Simulation summary

[r2SCAN] zinc blende HfC: unit cell volume = 127.5 Å³, number of formula units Z = 4, volume per atom = 15.94 Å³
[r2SCAN+U] LiAc2CoO6 (I4/mmm): unit cell volume (20 atoms) = 235.4 Å³